DFT results

## Na₂SiO₂(OH)₂·4H₂O (P1̄, No. 2), H vacancy, Wyckoff position 2i (0.28, 0.92, 0.44)
r2SCAN+rVV10 with HSE06 band edges results
transition level ε(+/0) measured from the VBM: 1.24 eV
transition level ε(+/0) measured down from the CBM: 5.16 eV
transition level ε(0/-) measured from the VBM: 2.08 eV
transition level ε(0/-) measured down from the CBM: 4.33 eV

## LiCdP (R3̄m, No. 166)
TASK results
conduction-band effective mass: 0.20 m₀

## Ti₂AuAl (P4/mmm, No. 123)
r2SCAN results
mean Bader atomic volume of titanium: 11.8 Å³
mean Bader atomic volume of gold: 27.8 Å³
mean Bader atomic volume of aluminum: 14.1 Å³

## (ClO₂F)₂·HF (P1, No. 1)
r2SCAN+rVV10 results
bulk modulus B: 11 GPa

## Y₂ScRu₅B₂ (P4/mbm, No. 127)
r2SCAN results
unscreened intraband plasma energy: 3.72 eV
unscreened plasma energy (minimum over polarisation directions): 2.67 eV
lowest volume plasmon energy Ep: 12.92 eV
plasmonic figure of merit −ε′/ε″ at 633 nm: 0.28
solar absorptance at zero transmittance: 39 %
daylight transmittance of a 10 nm film: 38 %

## La3IrAu (P-1)
r2SCAN results
mean Bader charge on lanthanum atoms: 1.25 e
mean Bader charge on iridium atoms: -2.06 e
mean Bader charge on gold atoms: -1.68 e

## Sr₂Sb₂O₂Te₃ (C2/m, No. 12)
r2SCAN+rVV10 shifted to the HSE06 gap results
long-wavelength index of refraction: 3.91
high-frequency dielectric constant: 15.3
index of refraction at 589 nm: 3.99
birefringence Δn at long wavelengths: 2.048
birefringence at a wavelength of 589 nm: 2.600
absorption threshold for vertical transitions at α = 1 μm⁻¹: 1.07 eV

## MgZn₅S₆ (C222, No. 21)
HSE06 results
theoretical smallest valence-to-conduction band gap at the same k-point: 3.601 eV
harmonic mean of the directional hole effective masses: 0.438 m₀

## RbNaSO₄ (P31c, No. 159)
r2SCAN + SOC results
SOC-induced valence-band spin splitting: 0.00 meV
SOC-induced conduction-band spin splitting: 0.00 meV

## Lu2FeZnO6 (R-3)
PBEsol results
lowest optical phonon frequency at Γ (imaginary shown as negative): 97.77 cm-1

## YAsSe (I4/mmm, No. 139)
r2SCAN results
400–700 nm absorption cross section per volume of a sphere in water in the small-particle limit: 22 μm²/μm³
700–1350 nm absorption cross section per volume of a sphere in water in the small-particle limit: 4.5 μm²/μm³

## ordered Ga₀.₄Al₀.₆ (R3̄m, No. 166)
r2SCAN results
unscreened intraband plasma energy: 12.07 eV
unscreened plasma energy (minimum over polarisation directions): 11.83 eV
lowest volume plasmon energy Ep: 14.88 eV
plasmonic figure of merit −ε′/ε″ at 633 nm: 2.8
solar absorptance at zero transmittance: 7 %
daylight transmittance of a 10 nm film: 7 %

## Ra₃Fe₂O₆ (I4/mmm, No. 139)
HSE06 results
theoretical band-gap energy: 2.95 eV

## VSi (P2₁3, No. 198), at the lattice parameters of WSi
SCAN results
mean density of states in a window of roughly ±0.2 eV centred on EF: 0.492 states/eV per atom

## ordered Mg₀.₂Zn₀.₈O (P3m1, No. 156), hole carriers
r2SCAN + SOC results
Seebeck coefficient S at T = 300 K and doping concentration 1e+18 cm⁻³: 578 uV/K
Seebeck coefficient S at T = 300 K and doping concentration 1e+19 cm⁻³: 381 uV/K
Seebeck coefficient S at T = 300 K and doping concentration 1e+20 cm⁻³: 196 uV/K
Seebeck coefficient S at T = 300 K and doping concentration 1e+21 cm⁻³: 70 uV/K

## CaMgAu₂Zn (F222, No. 22)
r2SCAN+D3(BJ)-ATM+SOC results
mean density of states in a window of roughly ±0.4 eV centred on EF: 0.394 states/eV per atom

## gamma-indium(III) selenide, at a temperature of 300 K
r2SCAN+rVV10 results
phonon thermal conductivity: 1.3 W/m-K
isotopically pure κph: 1.3 W/m-K
lattice contribution to the thermal conductivity with 100 nm grains: 0.76 W/m-K
lattice component of thermal diffusivity: 0.93 mm²/s
ρc_v: 1.38 MJ/(m³ K)
heat-capacity-weighted anharmonic phonon linewidth as a percentage of frequency: 3.0
measured: In2Se3 (α1, hexagonal): thermal conductivity 1.05 W/(m K) (300 K, lattice part)

## Ba₅Au₂Ga (I4/mcm, No. 140)
r2SCAN results
Ga 4p PDOS per atom integrated over occupied states: 3.3
band center ε_4p − EF of occupied Ga states: -0.78 eV

## Sr4SbPBr2 (I-4m2), at 2 GPa
r2SCAN results
lowest optical phonon frequency at Γ (imaginary shown as negative): 52.28 cm-1
mean electronic dielectric constant ε∞: 5.807
isotropically averaged refractive index n(λ → ∞): 2.410

## Cd₄BeTe₅ (I4̄, No. 82)
a thermal average over PBEsol's bands (fitted to HSE06's, with spin-orbit coupling) results
valence-band conductivity effective mass based on HSE06 bands: 0.546 m₀

## SrTiN2 (P4/nmm), (001) surface
r2SCAN results
surface ionization potential (IP): 2.64 eV

## Ag6InGa2 (P-1)
r2SCAN results
size of the Ga NMR quadrupolar coupling CQ: 19.1 MHz
position of the highest-frequency peak in the gallium NQR spectrum: 10.6 MHz

## BaMn₃ (P6₃/mmc, No. 194)
r2SCAN results
mean atomic volume: 27.6 Å³/atom

## amorphous Sn–W–In–O (24.2 at.% Sn, 4.8 at.% W, 3.2 at.% In and 67.7 at.% O)
r2SCAN+rVV10 results
remark: a learned potential made the glass
density: 6.74 g/cm^3